{"compound": "AgHg2BS4", "space_group": "Pmn21", "system": "holes", "method": "r2SCAN+SOC", "remark": "The undoped crystal's own electrons and holes change the coefficient by 10 μV/K or more up to 10¹⁸ per cm³ at 900 K, and the second set's often at heavier doping and lower temperature too. Those values hang on the gap, and on giving electrons and holes the same relaxation time. r2SCAN usually makes a gap too narrow. HSE06 gives these bands a gap of 1.63 eV", "thermoelectric power (TEP) at 900 K with doping of 1e+18 per cubic centimetre [μV/K]": 514, "thermoelectric power (TEP) at 900 K with doping of 1e+19 per cubic centimetre [μV/K]": 546, "thermoelectric power (TEP) at 900 K with doping of 1e+20 per cubic centimetre [μV/K]": 353, "thermoelectric power (TEP) at 900 K with doping of 1e+21 per cubic centimetre [μV/K]": 172}
{"compound": "Cu2InO4", "space_group": "I41/a", "method": "r2SCAN+rVV10", "modulus of rigidity (G) [GPa]": 71, "Young modulus [GPa]": 188}
{"compound": "NdOsBr", "space_group": "P-3m1", "method": "vdW-DF-cx", "enthalpy of formation [eV per atom]": -0.92}
{"compound": "Zn3Mn2O7", "space_group": "Cmc21", "method": "r2SCAN+U", "hull distance [meV atom⁻¹]": 80, "mass per unit volume [g/cm³]": 6.05}
{"compound": "BaTi4O9", "space_group": "Pmmn", "system": "N incorporated on the O sublattice (N_{O}), reduced coordinates (0.25, 0.6, 0.94), position 4e", "method": "r2SCAN with HSE06 band edges", "(3+/2+) defect level above the top of the valence band [eV]": 1.41, "(3+/2+) defect level below the bottom of the conduction band [eV]": 3.02}
{"compound": "CdAlSbSe", "space_group": "R3m", "system": "-3% biaxial strain in the (0001) plane", "method": "GGA-PBEsol", "remark": "without LO-TO splitting", "ω_max(Γ) [cm⁻¹]": 348}
{"compound": "CaZnF5", "space_group": "C2/c", "system": "Cd substituting for Zn, 1 in 4", "method": "MACE-MPA-0 (machine-learned potential)", "substitutional energy [eV]": 0.79}
{"compound": "Ca2BiO4", "space_group": "Pbam", "method": "r²SCAN", "C44 [GPa]": 68.9, "C55 [GPa]": 40.2, "C66 [GPa]": 55.4}
{"compound": "C18H15FO", "space_group": "Pc", "method": "r2SCAN+rVV10", "bulk modulus K [GPa]": 12}
{"compound": "alpha-RbN3", "method": "r²SCAN", "mean electronic dielectric constant ε_∞": 2.460, "static refractive index n(0) averaged over directions": 1.568, "n_e − n_o": -0.196}
{"compound": "V3SnC", "space_group": "Cmcm", "method": "r²SCAN", "magnetization M [μB/atom]": 0.00}
{"compound": "LaPd2Al8", "space_group": "C2/m", "method": "r²SCAN", "remark": "metallic, and in good metals electrons carry most of the heat", "K/G": 1.67, "longitudinal sound velocity [km s⁻¹]": 6.18, "sound velocity v_T (shear mode) [km s⁻¹]": 3.57, "mean acoustic wave velocity [km s⁻¹]": 3.96, "Debye temperature T_D [K]": 451, "amorphous limit of the lattice thermal conductivity [W/(m K)]": 1.1}
{"compound": "MgZrZn3", "space_group": "Cmcm", "method": "r²SCAN", "C11 [GPa]": 109, "C12 [GPa]": 76.0, "C13 [GPa]": 49.8, "C22 [GPa]": 149, "C23 [GPa]": 39.6, "C33 [GPa]": 195}
{"compound": "CH5FO4PSc", "space_group": "P212121", "method": "r2SCAN+rVV10 and r2SCAN", "Fröhlich coupling constant α for holes": 7.75, "mean longitudinal optical phonon energy [meV]": 66}
{"compound": "LaZn2In", "space_group": "Pmma", "method": "WC", "theoretical band-gap energy [eV]": 0.00}
{"compound": "ZrP2S6", "space_group": "P42/m", "system": "vacant P site (Va_{P}), defect formation energy minimized over growth conditions", "method": "r2SCAN with HSE06 band edges", "defect formation energy of the +3 charge state for E_F at the valence band edge [eV]": 0.85, "defect formation energy of the +2 charge state for E_F at the valence band edge [eV]": 0.57, "defect formation energy of the +1 charge state for E_F at the valence band edge [eV]": 0.47}
{"compound": "RbKNbCl6", "space_group": "P-31c", "method": "r2SCAN+rVV10", "electron band mass [m0]": 13.00}
{"compound": "Sc4AlN5", "space_group": "Immm", "method": "GGA-PBEsol", "arithmetic mean of the Voigt and Reuss shear moduli [GPa]": 162.5, "Hill Young's modulus E_H [GPa]": 390.5, "Hill-averaged Poisson ratio": 0.202, "speed of sound (longitudinal, polycrystalline) [km s⁻¹]": 10.03, "S-wave velocity of the polycrystalline material [km s⁻¹]": 6.131, "elastic Debye temperature θ_D [K]": 916.5}
{"compound": "Zr2Zn3In", "space_group": "Fmmm", "method": "r²SCAN", "real dielectric function ε_1(633 nm)": 3.3, "imaginary permittivity ε″ at 633 nm": 18}
{"compound": "amorphous As33Sb12Te55", "method": "r2SCAN with HSE06's shift", "remark": "a learned potential made the glass; this method failed a lab check: Tauc gap, between like materials", "theoretical Tauc gap [eV]": 0.632}
{"compound": "HfSe2", "space_group": "P-3m1", "method": "derived from AMSET without the carriers' screening of phonons (r2SCAN's bands fitted to HSE06's, with spin-orbit coupling), and from the phonons' Boltzmann equation (r2SCAN+rVV10)", "maximum n-type thermoelectric figure of merit at 600 K (κ_L scaled from 300 K)": 0.29}
{"compound": "TiCr2Pd9", "space_group": "P4/mmm", "method": "DFT-LDA", "magnetization M [μB/atom]": 0.48}
{"compound": "K2CdGeSe3S", "space_group": "Cm", "method": "PBEsol+D3(BJ)", "remark": "doubtful: it includes the strain energy of another functional's geometry", "ΔH_mix relative to K2CdGeSe4 (I-42m) and K2CdGeS4 (I-42m) [meV atom⁻¹]": 3.724}
{"compound": "Fe2IrGa", "space_group": "P4/mmm", "method": "r²SCAN", "average QTAIM charge of Fe [e]": 0.42, "average QTAIM charge of Ir [e]": -1.21, "average QTAIM charge of Ga [e]": 0.37}
{"compound": "Na3Ca2PaSe6", "space_group": "C2/m", "method": "r2SCAN+rVV10", "average QTAIM charge of Na [e]": 0.86, "average QTAIM charge of Ca [e]": 1.49, "average QTAIM charge of Pa [e]": 2.20, "average QTAIM charge of Se [e]": -1.29}
{"compound": "Cs3Ce3ThSe8", "space_group": "R-3m", "method": "r2SCAN+rVV10", "principal EFG component V_zz at the Cs site [×10²¹ V/m²]": -10.9, "quadrupole asymmetry parameter for cesium": 0.47, "magnitude of the Cs quadrupole coupling constant [MHz]": 0.901, "highest ν_NQR(Cs) [MHz]": 0.189, "principal EFG component V_zz at the Th site [×10²¹ V/m²]": 12.5, "quadrupole asymmetry parameter for thorium": 0.00}
{"compound": "CsErZnSe3", "space_group": "Cmcm", "system": "Er on the Cs site (Er_{Cs})", "method": "r2SCAN+rVV10 with HSE06 band edges", "zero-phonon line (ZPL) for hole capture at q = 0 [eV]": 1.96, "lattice reorganization energy λ (h⁺ capture, initial q = 0) [eV]": 0.95, "emission peak energy for radiative hole capture in charge state 0 [eV]": 1.01, "PL FWHM (300 K, hole capture, initial charge 0) [eV]": 0.53}
{"compound": "YSiBO5", "space_group": "P3121", "method": "HSE", "theoretical band-gap energy [eV]": 6.74}
{"compound": "IrVO5(110) surface", "space_group": "C2/c", "system": "terminated by a half layer of O over V, O, a half layer of O and O", "method": "r²SCAN", "mean in-plane tensile surface stress [N/m]": 0.1}
{"compound": "La5ZnSn2", "space_group": "I4/mcm", "method": "r²SCAN", "total DOS at the Fermi energy calculated with SOC [per eV per atom]": 0.84}
{"compound": "Ti3V2O9", "space_group": "C2/c", "method": "HSE", "optical dielectric constant": 5.91, "refractive index (RI)": 2.43, "birefringence": 0.105, "below-gap reflectance": 0.174, "electronic contribution to the polarizability [Å³ per formula unit]": 21.5}
{"compound": "MgRhCuAu", "space_group": "Pmmm", "method": "r²SCAN", "principal EFG component V_zz at the Mg site [×10²¹ V/m²]": 1.06, "quadrupole asymmetry parameter for magnesium": 0.18, "magnitude of the Mg quadrupole coupling constant [MHz]": 5.09, "highest ν_NQR(Mg) [MHz]": 1.52, "principal EFG component V_zz at the Rh site [×10²¹ V/m²]": -3.64, "quadrupole asymmetry parameter for rhodium": 0.36}